Calculated properties

r2SCAN run on YMgRh4Sb2 (R-3m) finished: interband ε2 (0.5 eV) = 49, interband ε2 (0.75 eV) = 49, interband ε2 (1 eV) = 23, interband ε2 (1.25 eV) = 19, interband ε2 (1.5 eV) = 21, interband ε2 (2 eV) = 16
r²SCAN+rVV10 and r²SCAN run on BaAl4Se7 (Pc) finished: largest shear thickness coupling k2 = 5.3 %, largest clamped film e31f = 0.49 C/m², largest harvesting figure = 2.1 GPa
r²SCAN+rVV10 run on C12H16AgClN4O6 (P-421c) finished: field gradient Vzz (Cl) = -0.026 ×10²¹ V/m², field gradient's asymmetry (Cl) = 0.00, quadrupole coupling size (Cl) = 0.051 MHz, highest NQR line (Cl) = 0.025 MHz
r2SCAN run on Pb4ScTa3O13 (R3m) finished: electron mass (in the ab plane) = 0.44 m_e, electron mass (along c) = 0.35 m_e
r2SCAN run on Mo2BGe (P63/mmc) finished: phonon-limited resistivity at 300 K = 30 μΩ cm
r²SCAN with HSE06 band edges run on Ca2MgO3 (P-3m1), O_i (remark: further charges may be stable) finished: emission width at 300 K (hole capture at charge -2) = 0.70 eV
r²SCAN with HSE06 band edges run on Zn2Sn2As3N (C2), Li_Zn, μi fixed by the host's decomposition phases finished: formation energy with Fermi level in mid gap = 1.34 eV
r²SCAN+rVV10 run on C2H10F10N2Np2 (C2/c) finished: hole mass within layers = 13 m_e, hole density of states mass = 10 m_e, effective density of valence states at 300 K = 8.4e+20 per cm³, distance to the next valence band of its spin = 0.00 eV, distance to the valence top of the other spin = 2.63 eV
r2SCAN run on La2MgIn (Fm-3m) finished: mean Bader basin volume (La) = 28.8 Å³, mean Bader basin volume (Mg) = 25.4 Å³, mean Bader basin volume (In) = 41.4 Å³
r2SCAN run on CaPt4Zn8 (I4/mmm) finished: mean Bader charge (Ca) = 1.43 e, mean Bader charge (Pt) = -1.03 e, mean Bader charge (Zn) = 0.33 e
r²SCAN+rVV10 run on CsLiPaTe4 (P21/m) finished: mean Bader charge (Cs) = 0.76 e, mean Bader charge (Li) = 0.86 e, mean Bader charge (Pa) = 1.87 e, mean Bader charge (Te) = -0.87 e
HSE06 run on BaSrFe4O8 (P-31m) finished: sizes of the largest moments within atomic spheres (Fe) = 3.70 μB